{"compound": "ScYAl2O6", "space_group": "I-42m", "method": "MACE-MPA-0 (machine-learned potential)", "conventional cell volume [Å³]": 199.0, "number of formula units Z": 2}
{"compound": "Ti4Ru3Cu", "space_group": "Pmmm, orthorhombic", "method": "PET-OMat-S (machine-learned potential)", "conventional cell volume (Z = 1) [Å³]": 116.8}
{"compound": "ZrHfC2", "space_group": "R-3m", "method": "optB86b-vdW", "conventional cell volume (hexagonal axes) [Å³]": 152.1, "number of atoms in the cell": 12, "volume per atom [Å³]": 12.68}
{"compound": "MgZnO2", "space_group": "P4/nmm, tetragonal", "method": "rigid-ion Morse (force field)", "conventional cell volume [Å³]": 74.32, "number of formula units Z": 2, "volume per atom [Å³]": 9.290}
{"compound": "BaPdZn2Si", "space_group": "I4mm, tetragonal", "method": "r²SCAN+D3(BJ)-ATM", "conventional cell volume [Å³]": 203.4, "number of atoms in the cell": 10, "volume per atom [Å³]": 20.34}
{"compound": "RuMo", "space_group": "R-3m, rhombohedral", "method": "PBE", "conventional cell volume (hexagonal axes, 6 atoms) [Å³]": 89.07, "volume per atom [Å³]": 14.84}
{"compound": "Sr2PbMoO6", "space_group": "C2/m, monoclinic", "method": "r2SCAN", "conventional cell volume [Å³]": 300.0, "number of formula units Z": 2}
{"compound": "PbInCl3", "space_group": "Pnma, orthorhombic", "method": "r²SCAN+rVV10", "conventional cell volume [Å³]": 600.0, "number of atoms in the cell": 20}
{"compound": "Y3Rh", "space_group": "Cmcm, orthorhombic", "method": "r2SCAN", "conventional cell volume [Å³]": 437.4, "number of formula units Z": 4, "volume per atom [Å³]": 27.34}
{"compound": "Cu6AlSn", "space_group": "Pmm2", "method": "r2SCAN", "conventional cell volume [Å³]": 104.4, "number of formula units Z": 1}
{"compound": "Sr3VO5", "space_group": "I4/mcm, tetragonal", "method": "HSE06", "conventional cell volume [Å³]": 507.2, "number of formula units Z": 4}
{"compound": "TlCeF5", "space_group": "Immm, orthorhombic", "method": "r2SCAN", "conventional cell volume [Å³]": 337.1, "number of atoms in the cell": 14}
{"compound": "Al3SbTe2Se", "space_group": "Pc, monoclinic", "method": "r²SCAN+rVV10", "conventional cell volume [Å³]": 419.4, "number of atoms in the cell": 14}
{"compound": "Bi2Pt", "space_group": "Fm-3m, cubic", "method": "r2SCAN", "conventional cell volume (12 atoms) [Å³]": 316.8}
{"compound": "ordered Zr0.5Ti0.5Si0.5Ge0.5", "space_group": "Pmmm, orthorhombic", "method": "PET-OMat-S (machine-learned potential)", "conventional cell volume (4 atoms) [Å³]": 68.79}
{"compound": "B4NP2As", "space_group": "Cm, monoclinic", "method": "MACE-MPA-0 (machine-learned potential)", "conventional cell volume (16 atoms) [Å³]": 173.0}
{"compound": "Sr2Sb2O2S3", "space_group": "C2/m, monoclinic", "method": "r²SCAN+rVV10", "conventional cell volume (18 atoms) [Å³]": 388.2}
{"compound": "ZnSnO3", "space_group": "R32, rhombohedral", "method": "r2SCAN", "conventional cell volume (hexagonal axes, 30 atoms) [Å³]": 341.1}
{"compound": "InGaTe3", "space_group": "Cmc21", "method": "r²SCAN+D3(BJ)", "conventional cell volume (Z = 4) [Å³]": 644.4}
{"compound": "W3SeS", "space_group": "Cmcm, orthorhombic", "method": "GFN1-xTB (tight binding)", "conventional cell volume [Å³]": 337.0, "number of atoms in the cell": 20, "volume per atom [Å³]": 16.85}
{"compound": "In2Ga2P3As", "space_group": "Pm", "method": "r²SCAN+D3(BJ)", "conventional cell volume [Å³]": 186.1, "number of atoms in the cell": 8}
{"compound": "ordered In3SbSe1.5S0.5", "space_group": "Amm2, orthorhombic", "method": "PBEsol", "conventional cell volume [Å³]": 602.2, "number of atoms in the cell": 24}
{"compound": "ordered W0.25Mo0.75S1.25Se0.75", "space_group": "Pm, monoclinic", "method": "PBE+D3(BJ)", "conventional cell volume [Å³]": 219.6, "number of atoms in the cell": 12, "volume per atom [Å³]": 18.30}
{"compound": "YThB2N2", "space_group": "C2/m, monoclinic", "method": "r2SCAN", "conventional cell volume [Å³]": 304.3, "number of formula units Z": 4}
{"compound": "Ca2CrO4", "space_group": "Pna21, orthorhombic", "method": "r²SCAN+U", "conventional cell volume [Å³]": 358.7, "number of formula units Z": 4}
{"compound": "Bi5Fe2O12", "space_group": "C2/m, monoclinic", "method": "r2SCAN", "conventional cell volume (38 atoms) [Å³]": 520.2}
{"compound": "Ca2TiSnO6", "space_group": "P4/mmm, tetragonal", "method": "BLYP", "conventional cell volume [Å³]": 130.9, "number of atoms in the cell": 10}
{"compound": "TlBa2SbTe4", "space_group": "C2/m, monoclinic", "method": "r²SCAN+rVV10", "conventional cell volume (16 atoms) [Å³]": 608.6, "volume per atom [Å³]": 38.04}
{"compound": "Li3PO4", "space_group": "I-42m, tetragonal", "method": "r2SCAN", "conventional cell volume (Z = 2) [Å³]": 153.0, "volume per atom [Å³]": 9.560}
{"compound": "SnC", "space_group": "R3m, rhombohedral", "method": "PET-MAD-S 1.6 (machine-learned potential)", "conventional cell volume (hexagonal axes) [Å³]": 675.6, "number of atoms in the cell": 42}
{"compound": "Pt3PdSi4", "space_group": "Pm, monoclinic", "method": "SevenNet-0 (machine-learned potential)", "conventional cell volume [Å³]": 122.8, "number of formula units Z": 1, "volume per atom [Å³]": 15.35}
{"compound": "LiBO2", "space_group": "P21/c, monoclinic", "method": "B3LYP", "conventional cell volume [Å³]": 155.5, "number of formula units Z": 4}